First-principles data

AlSnSbO6 (P-31c), Sn on Sb's site / r2SCAN with HSE06 band edges (remark: further charges may be stable) / unpaired-spin count for q = 0 1 / unpaired-spin count for q = -1 0.00